1. tetragonal AgCa<sub>2</sub>Ta<sub>3</sub>O<sub>10</sub> (P4/mmm, #123): PBE conventional cell volume 230.1 Å³, number of formula units Z 1
2. monoclinic BeIn<sub>2</sub>Br<sub>4</sub> (P2<sub>1</sub>/m, #11): r2SCAN+rVV10 cell volume V (Z = 2) 413.8 Å³
3. tetragonal Co<sub>2</sub>ZrSi<sub>2</sub> (I4/mmm, #139): PBEsol cell volume 131.3 Å³, number of atoms in the cell 10
4. orthorhombic SiO<sub>2</sub> (Ima2, #46): rSCAN cell volume V 430.4 Å³, number of formula units Z 8
5. Ba3CaPu2O9 (P321): r2SCAN+U unit cell volume (Z = 1) 246.2 Å³
6. hexagonal TaNb<sub>5</sub>N<sub>6</sub> (P-6, #174): PET-OMat-S (machine-learned potential) cell volume V 140.5 Å³, number of atoms in the cell 12, volume per atom 11.71 Å³
7. triclinic C<sub>11</sub>H<sub>16</sub>ClNO<sub>3</sub> (P-1, #2): r2SCAN+rVV10 conventional cell volume 568.3 Å³, number of atoms in the cell 64
8. hexagonal AgY<sub>3</sub>S<sub>3</sub>TeSe (P-6, #174): PBEsol unit cell volume 325.3 Å³, number of atoms in the cell 9